Simulation summary

Crystal & Symmetry & Method & E$_{form}$ [eV atom⁻¹] \\
\hline
double perovskite Ba$_2$CoO$_6$W & - & r²SCAN+U & -2.63 \\
Ba3Ga2TiO8 & P-3m1 & DFT-r2SCAN & -2.81 \\
Na$_2$SbSe$_4$Tl & I$\bar{4}$2m & r²SCAN-L & -0.69 \\
Ga$_2$MnNi$_3$ & P$\bar{3}$m1 & DFT-PBEsol & -0.33 \\